Calculated properties

| crystal | symmetry | case | functional | remark | result | observed |
|---|---|---|---|---|---|---|
| NaLaNiWO6 | P2_1/m, #11 | - | r²SCAN+U | the magnetic order is undecided | net magnetic moment μ 0.00 μB per atom | - |
| ordered Mg0.5Zn0.5O | C2/m, #12 | (010) facet, 6.1 Å thin film | HSE06@PBE | - | calculated VBM–CBM gap 2.67 eV | Mg0.5Zn0.5O (alloy): band gap = 4.5 eV (film) |
| HfNb3N4 | P-6m2, #187 | - | DFT (PBEsol) | - | incompressibility 324 GPa | - |
| PbBiFeS4 | P-1, #2 | - | DFT (r2SCAN) | - | ΔH_f -0.51 eV/atom | - |
| GaAl2P2N | I-4m2, #119 | - | DFT (PBEsol) | - | hole eff. mass (directional harmonic avg.) 0.258 mₑ; G_VRH 58.50 GPa; Hill-averaged Young's modulus 148.8 GPa; stiffness matrix element C11 209.6 GPa; stiffness matrix element C12 57.79 GPa | - |
| NaMn3O4 | I-4, #82 | - | r²SCAN+U | - | calculated density 4.19 g cm⁻³; energy above the convex hull of competing phases 135 meV per atom | - |
| GaAs with 40% GaP, doped with 10^17.9 cm⁻³ Be and 10^20.5 cm⁻³ Sb, grown at 1000 °C with anion share 0.5 | - | - | HSE (33% exact exchange) defect energies in mass action | - | log10 p (cm^-3) 17.81; thermodynamic supersaturation -0.229 eV | - |
| gamma-VH2 | - | - | PET-OMAD-S (machine-learned potential) | - | incompressibility 167 GPa | - |
| LuN2 | Fm-3m, #225 | - | AM05 | - | atomic volume 12.5 Å³ per atom | - |
| MnVSe2 | Fd-3m | - | DFT (r2SCAN) | - | ΔH_f -0.93 eV/atom | - |
| Ni3P | Pm-3m, #221 | (110) facet, ISPIN = 1 | DFT (PBE) | - | surface formation energy 1.07 J/m2 | - |
| Li2NiN | P-3m1, #164 | - | DFT (PBEsol) | - | ρ_ph(300 K) along the most conductive axis 1.53 μΩ-cm; ratio of the largest to the smallest principal resistivity 18.74; resistivity of a square wire of width 8 nm at 300 K 3.6 μΩ-cm | - |
| BaCuP | P6_3/mmc, #194 | - | DFT (r2SCAN) | - | atomic volume 23.3 Å³ per atom | - |
| MgCdPb | P4mm | - | r²SCAN, from the optical spectrum | - | plasma frequency ω_p of the free electrons 6.56 eV | - |
| TiS | P-6m2, #187 | - | DFT (PBE) | doubtful | density of electronic states g(E) within roughly 0.2 eV on either side of the Fermi level 0.207 states/eV per atom | - |
| betaII-Li3VO4 | - | - | PBEsol's harmonic phonons, and in part a learned potential's expansion of a structure that it relaxed and DFT didn't | - | zero-point renormalization of the band gap -945 meV; band gap shift ΔE_g at 300 K with respect to the static-lattice value -1138 meV; bandgap temperature coefficient dE_g/dT at 300 K -1.109 meV/K | - |